DFT results

At the r2SCAN+rVV10 level, Ti3S4F (C2/m) shows a unit cell volume of 284.5 Å³ and a number of formula units Z of 2.
At the HSEsol level, HgCu$_2$SiSeS$_3$ (Cm) shows a unit cell volume of 313.1 Å³ and a number of formula units Z of 2.
According to PW91, InAl2GaO6 (R3) has a unit cell volume (hexagonal axes) of 299.6 Å³ and a number of formula units Z of 3.
At the r2SCAN+rVV10 level, Sn$_2$Cs$_3$Br$_3$Cl$_4$ (Immm) shows a unit cell volume (Z = 2) of 911.8 Å³.
According to DFT-r2SCAN, Bi2O3 (P-421c) has a unit cell volume (20 atoms) of 347.3 Å³.
According to PET-OMat-S (machine-learned potential), Al$_2$K$_2$Se$_3$S (P1) has a unit cell volume of 245.5 Å³ and a number of formula units Z of 1.
According to DFT-r2SCAN, PbNi (P6$_3$/mmc) has a unit cell volume of 74.64 Å³ and a number of atoms in the cell of 4.
According to DFT-r2SCAN, tetragonal SiS2 (I-42d) has a unit cell volume of 267.2 Å³ and a number of atoms in the cell of 12.
According to DFT-r2SCAN, ordered Cd$_{0.25}$Hg$_{0.75}$Te (I$\bar{4}$2m) has a unit cell volume of 568.0 Å³ and a number of atoms in the cell of 16.
At the DFT-r2SCAN level, AlGa$_2$In$_3$Sb$_6$ (C222) shows a unit cell volume (Z = 2) of 768.4 Å³.
According to BEEF-vdW, AgSr$_2$LiSb$_2$ (P$\bar{6}$m2) has a unit cell volume (6 atoms) of 175.8 Å³.
According to r2SCAN+rVV10, K4PdP2S8 (P-1) has a unit cell volume of 379.9 Å³ and a number of atoms in the cell of 15.
At the DFT-PBEsol level, BiCaBaH (P$\bar{6}$m2) shows a unit cell volume (4 atoms) of 113.0 Å³ and a volume per atom of 28.26 Å³.
According to vdW-DF-cx, BaKTeBr (P3m1) has a unit cell volume of 325.7 Å³ and a number of atoms in the cell of 8.
At the B3LYP level, cuprostibite (dicopper antimonide) shows a unit cell volume (Z = 2) of 105.2 Å³.
According to DFT-r2SCAN, Bi$_4$SrSi$_3$O$_{13}$ (P6$_3$) has a unit cell volume of 585.5 Å³, a number of formula units Z of 2 and a volume per atom of 13.94 Å³.
According to DFT-r2SCAN, niobium oxyphosphate (Cc) has a unit cell volume of 360.4 Å³ and a number of atoms in the cell of 28.
At the SevenNet-0 (machine-learned potential) level, CdCsAs (P4/nmm) shows a unit cell volume of 205.4 Å³ and a number of formula units Z of 2.
According to DFT-PBEsol, Ir$_6$CrTi (P$\bar{6}$m2) has a unit cell volume of 109.6 Å³ and a number of atoms in the cell of 8.
According to DFT-r2SCAN, PtEuSi (P2$_1$3) has a unit cell volume (12 atoms) of 264.6 Å³ and a volume per atom of 22.05 Å³.
At the r2SCAN+rVV10 level, CuEuCl$_4$ (Fddd) shows a unit cell volume (48 atoms) of 1182 Å³.
At the DFT-r2SCAN level, SiGe$_7$P$_{16}$ (R$\bar{3}$) shows a unit cell volume (hexagonal axes) of 1250 Å³, a number of formula units Z of 3 and a volume per atom of 17.36 Å³.
According to SevenNet-0+D3(BJ) (machine-learned potential), Hf5SiN8 (F-43m) has a unit cell volume of 682.9 Å³ and a number of atoms in the cell of 56.
According to r2SCAN+U, NpRbCl$_5$ (C2/c) has a unit cell volume of 1003 Å³ and a number of formula units Z of 4.